Calculated properties

Task: estimate the DFT-PBEsol result for hexagonal NbHf₂B₆ in P6/mmm.
Answer: unit cell volume (9 atoms) 85.68 Å³ and volume per atom 9.520 Å³

Q: What does DFT-r2SCAN give for monoclinic PtCuLi₂O₄ in P2/m?
A: The cell volume is 77.20 Å³ and the number of formula units Z is 1.

Task: estimate the PET-MAD-S 1.6 (machine-learned potential) result for orthorhombic Al₂Cu₂PtIrHf₂ in Pmmm.
Answer: unit-cell volume 125.2 Å³, number of formula units Z 1 and volume per atom 15.65 Å³

Task: estimate the r2SCAN-L result for hexagonal Al₃PtMg₃Ge₂ in P6̄2m.
Answer: unit-cell volume (Z = 1) 156.7 Å³

Task: estimate the MACE-MPA-0 (machine-learned potential) result for Ba2OsAs2 in I4/mmm.
Answer: cell volume (Z = 2) 332.1 Å³

Q: What does r2SCANh give for trigonal Zn₁₂Mg₅SrN₁₂ in P3̄1m?
A: The cell volume (Z = 1) is 339.0 Å³.

Task: estimate the DFT-r2SCAN result for monoclinic RuLaSr₂O₆ in C2/m.
Answer: unit cell volume 294.8 Å³ and number of formula units Z 2

Task: estimate the RPBE result for zinc-blende gallium bismide in F4̄3m.
Answer: cell volume V 284.0 Å³ and number of formula units Z 4

Q: What does DFT-r2SCAN give for orthorhombic Zn₃N₄Te in Pmn2₁?
A: The cell volume (Z = 2) is 201.0 Å³.

Task: estimate the r2SCAN+U result for tetragonal Pd₂NiF₆ in P4₂/mnm.
Answer: cell volume 234.9 Å³ and number of formula units Z 2

Task: estimate the PET-OMat-S (machine-learned potential) result for Lu4Sb3Se in Pmm2.
Answer: volume of the conventional unit cell (8 atoms) 222.3 Å³

Task: estimate the r2SCAN+U+rVV10 result for monoclinic Cu₂AgRb₃Cl₈ in C2/m.
Answer: unit cell volume 771.1 Å³ and number of formula units Z 2

Task: estimate the DFT-PBE result for tetragonal B₂Te₅ in I4/m.
Answer: unit cell volume (Z = 2) 401.4 Å³

Task: estimate the PET-MAD-S 1.6 (machine-learned potential) result for cubic RhKO₂ in Fd3̄m.
Answer: unit cell volume 788.0 Å³ and number of atoms in the cell 64

Task: estimate the r2SCAN+D3(BJ) result for trigonal Ti₃TaS₄Se₄ in P3m1.
Answer: cell volume (12 atoms) 248.1 Å³

Task: estimate the DFT-r2SCAN result for hexagonal AlCdLa₃S₇ in P6₃.
Answer: unit cell volume 565.2 Å³ and number of formula units Z 2

Task: estimate the MACE-MPA-0 (machine-learned potential) result for rhombohedral SnCdPAs in R3m.
Answer: unit cell volume (hexagonal axes) 335.2 Å³, number of formula units Z 3 and volume per atom 27.94 Å³

Task: estimate the MACE-MPA-0+D3(BJ) (machine-learned potential) result for monoclinic ordered Ba₀.₅Sr₀.₅As₂O₆ in P2/m.
Answer: unit cell volume (18 atoms) 238.9 Å³

Task: estimate the DFT-PBEsol result for orthorhombic Cd₃BeTe₄ in Amm2.
Answer: unit-cell volume 493.6 Å³ and number of atoms in the cell 16

Task: estimate the vdW-DF3-opt1 result for orthorhombic Zr₂BiNaO₆ in Imm2.
Answer: unit cell volume (20 atoms) 267.1 Å³

Task: estimate the DFT-r2SCAN result for YScRuRh in P4mm.
Answer: unit cell volume (Z = 1) 72.00 Å³

Task: estimate the rVV10 result for Mg3CuAl3Si2 in P-62m.
Answer: cell volume 155.2 Å³ and number of atoms in the cell 9

Task: estimate the DFT-HSE06 result for Pd7Se4 in P-43m.
Answer: unit-cell volume (Z = 1) 203.8 Å³

Q: What does DFT-PBEsol give for Co3NiAl4 in Im-3m?
A: The volume of the conventional unit cell (Z = 2) is 182.2 Å³.

Task: estimate the SOGGA11 result for hexagonal Al₂Cu₂ZrY in P6̄m2.
Answer: cell volume (Z = 1) 116.7 Å³

Task: estimate the SevenNet-l3i5 (machine-learned potential) result for Pb2NbRuO6 in P4/mmm.
Answer: volume of the conventional unit cell (10 atoms) 134.0 Å³

Q: What does DFT-PBEsol give for monoclinic Al₂Co₂Si in C2/m?
A: The volume of the conventional unit cell is 126.4 Å³ and the number of formula units Z is 2.

Task: estimate the BLYP result for cubic YK₂O₆Br in Fm3̄m.
Answer: cell volume (40 atoms) 557.4 Å³

Q: What does r2SCAN+D4 give for monoclinic AuSbS₂ in Pm?
A: The conventional cell volume is 105.9 Å³ and the number of atoms in the cell is 4.

Q: What does SCAN+rVV10 give for TiGeO4 in I-4m2?
A: The unit cell volume (12 atoms) is 131.4 Å³.

Task: estimate the r2SCAN+U result for cubic Rh₄Mn₃CeO₁₂ in Im3̄.
Answer: volume of the conventional unit cell (40 atoms) 426.0 Å³

Q: What does rSCAN give for Y2CoPdC in P4/mmm?
A: The volume of the unit cell is 87.82 Å³ and the number of atoms in the cell is 5.